DFT results

Q: What does r2SCAN meta-GGA give for Sc3AuZn8 (R3m, no. 160)?
A: The energy above hull is 49 meV/atom, the cohesive energy is 2.64 eV/atom, the states at Fermi level is 0.45 per eV per atom, the unenhanced Sommerfeld coefficient is 12.7 mJ/(mol K²), the density is 7.39 g/cm³ and the formation energy with spin-orbit coupling is -0.370 eV/atom.

Q: What does r2SCAN meta-GGA give for MgCrRh4Ga2 (P4/mmm)?
A: The energy above hull is 0.0 meV/atom, the cohesive energy is 4.71 eV/atom, the states at Fermi level is 0.50 per eV per atom, the unenhanced Sommerfeld coefficient is 9.36 mJ/(mol K²) and the density is 9.51 g/cm³.